Simulation summary

Q: What does r2SCAN+U give for orthorhombic CoFO3Sr2 [Fmm2, no. 42]?
A: The density is 5.25 g/cm³ and the energy above competing phases is 21 meV/atom.

Q: What does r2SCAN give for rhombohedral CaCs4F12Mg3 [R-3m, no. 166]?
A: The density is 4.32 g/cm³, the energy above competing phases is -11 meV/atom and the cohesive energy is 4.60 eV/atom.

Task: estimate the r2SCAN+rVV10 result for tetragonal BrI4Rb5 [I4/m, no. 87].
Answer: density 3.59 g/cm³, energy above competing phases 6 meV/atom and cohesive energy 2.90 eV/atom

Task: estimate the r2SCAN result for orthorhombic Cs3LiPb4 [Cmcm, no. 63].
Answer: density 5.14 g/cm³, energy above competing phases 59 meV/atom and cohesive energy 2.21 eV/atom

Task: estimate the r2SCAN+rVV10 result for Rb2ReBr6 [Fm-3m].
Answer: density 4.93 g/cm³, energy above competing phases -122 meV/atom and cohesive energy 3.28 eV/atom

Q: What does r2SCAN give for orthorhombic AlB2GaMo2 [Amm2, no. 38]?
A: The density is 7.44 g/cm³, the energy above competing phases is 14 meV/atom, the cohesive energy is 5.42 eV/atom and the states at Fermi level is 0.22 per eV per atom.

Q: What does r2SCAN+U give for MnO [Pa-3]?
A: The density is 4.89 g/cm³ and the energy above competing phases is 101 meV/atom.
When MnO (manganosite, Fm-3m) is measured, the density is 5.46 g/cm³.

Task: estimate the r2SCAN+D4 result for PO2Cl3 [P-1].
Answer: density 2.09 g/cm³ and energy above competing phases 186 meV/atom

Q: What does r2SCAN+rVV10 give for rhombohedral tin monosulfide [R3m, no. 160]?
A: The density is 5.10 g/cm³ and the cohesive energy is 3.70 eV/atom.
Experiment gives SnS (Pnma) a cohesive energy of 682 kJ/mol (heats of formation). Experiment gives SnS (orthorhombic, Pnma) a density of 5.08 g/cm³.

Task: estimate the r2SCAN result for hexagonal AuNa5Sb2 [P6_3/mmc, no. 194] (no spin).
Answer: density 3.96 g/cm³ and cohesive energy 2.28 eV/atom

Task: estimate the rev-vdW-DF2 result for NaSnP [P63mc].
Answer: density 3.64 g/cm³ and energy above competing phases 30 meV/atom

Q: What does r2SCAN+U give for LiFeF4 [P-421m]?
A: The density is 3.48 g/cm³ and the energy above competing phases is 3 meV/atom.

Q: What does r2SCAN give for cubic sodium antimonide?
A: The density is 3.05 g/cm³ and the cohesive energy is 2.00 eV/atom.
Experimentally, Na3Sb (hexagonal, P63/mmc) has a density of 2.67 g/cm³ (calculated density).

Q: What does PBE give for ReCoBe4 [F-43m]?
A: The density is 8.49 g/cm³, the energy above competing phases is 128 meV/atom, the cohesive energy is 4.82 eV/atom and the states at Fermi level is 0.61 per eV per atom.

Q: What does r2SCAN give for orthorhombic LiN3Ti2 [Immm, no. 71]?
A: The density is 4.31 g/cm³ and the cohesive energy is 5.83 eV/atom.

Q: What does r2SCAN give for ilmenite-type magnesium metastannate?
A: The density is 5.62 g/cm³, the energy above competing phases is 9 meV/atom and the cohesive energy is 5.01 eV/atom.